Simulation summary

Crystal & Symmetry & Case & Functional & Remark & Result \\
\hline
rutile titania & P4$_2$/mnm, #136 & H interstitial defect paired with Mg at the Ti position & HSE06 & sensitive to the host's soft mode; the host may rearrange around Mg_Ti–H_i(+1) & (−1/+1) charge transition level above the VBM 0.50 eV; (−1/+1) charge transition level below the CBM 2.88 eV \\
PtH2I6 & C2/c & - & r²SCAN+rVV10 & - & calculated E$_g$ (direct) 1.01 eV; calculated band gap including spin-orbit coupling 0.93 eV \\
CaScFe$_2$Si$_2$C & Cm, #8 & - & r²SCAN & - & ρλ along the worst axis 72.3 ×10⁻¹⁶ Ω m²; transport spin polarisation -16 % \\
YSc$_2$HfP$_4$ & P2/m, #10 & - & r²SCAN & - & stiffness coefficient c$_{44}$ 92.0 GPa; stiffness coefficient c$_{55}$ 91.6 GPa; stiffness coefficient c$_{66}$ 76.5 GPa; stiffness coefficient c$_{15}$ -22.2 GPa; stiffness coefficient c$_{25}$ 22.1 GPa; stiffness coefficient c$_{35}$ -1.0 GPa \\